Calculated properties

MACE-MPA-0 (machine-learned potential) run on Mn3Ru2CoAs3 (Amm2) finished: conventional cell volume = 258.7 Å³, number of atoms in the cell = 18
r²SCAN+D4 run on O (Aea2) finished: volume of the conventional unit cell (12 atoms) = 177.6 Å³
GGA-PBEsol run on WRuCoNi (Pmmm, no. 47) finished: cell volume V (Z = 1) = 49.09 Å³
r²SCAN run on ZnGa2SeSTe2 (P1, no. 1) finished: volume of the conventional unit cell = 186.6 Å³, number of formula units Z = 1
PET-OMAD-S (machine-learned potential) run on In4AlN3Sb2 (Cm) finished: volume of the unit cell (20 atoms) = 395.3 Å³
MACE-MPA-0 (machine-learned potential) run on SrNiSi2 (R-3m) finished: conventional cell volume (hexagonal axes) = 229.3 Å³, number of formula units Z = 3, volume per atom = 19.11 Å³
LDA run on ZrPtZn2 (F-43m) finished: volume of the conventional unit cell = 245.7 Å³, number of formula units Z = 4, volume per atom = 15.35 Å³
r²SCAN run on CsNa2As (R3m, no. 160) finished: conventional cell volume (hexagonal axes, Z = 3) = 445.3 Å³, volume per atom = 37.11 Å³
GGA-PBEsol run on PtAu3Cu2Al10 (Amm2, no. 38) finished: volume of the conventional unit cell = 496.2 Å³, number of formula units Z = 2
GGA-PBEsol run on Ca2Ir4ZnGe3 (P-4m2, no. 115) finished: cell volume = 176.1 Å³, number of atoms in the cell = 10
PET-OMat-S (machine-learned potential) run on BiAlO3 (P63/mmc, no. 194) finished: unit cell volume = 131.5 Å³, number of formula units Z = 2, volume per atom = 13.15 Å³
CHGNet 0.3.0 (machine-learned potential) run on CrAs (Pnma) finished: cell volume (Z = 4) = 122.3 Å³
MACE-MPA-0 (machine-learned potential) run on SiSe2 (P42/mnm) (remark: doubtful: it relaxed to a cell whose proportions differ from the given one's by over 8%) finished: volume of the unit cell (6 atoms) = 141.1 Å³, volume per atom = 23.52 Å³
PET-OMat-S (machine-learned potential) run on CuGeF6 (R-3, no. 148) finished: volume of the conventional unit cell (hexagonal axes) = 297.4 Å³, number of atoms in the cell = 24
HSE run on LaMgSiN3 (Cc, no. 9) finished: volume of the unit cell (24 atoms) = 321.6 Å³, volume per atom = 13.40 Å³
r²SCAN+rVV10 run on TiSiOF6 (P21, no. 4) finished: unit cell volume (Z = 4) = 468.0 Å³